Calculated properties

P2_1/m PbTi3O7(001) on top of F-43m BAs(111)B by r2SCAN+rVV10 → work of interfacial separation 1.50 J/m², minimum interfacial distance 1.36 Å, interface dipole (ID) -2.03 eV